Computed values

With r2SCAN meta-GGA, we obtain for Nb1 Si2 Ta2 (P4/mbm) a cell volume V (Z = 2) of 157.3 Å³.